DFT (r2SCAN) run on Nowotny–Juza LiZnP (remark: signs depend on the cell's orientation) finished: lattice contribution to the linear electro-optic coefficient r41 = 1.21 pm/V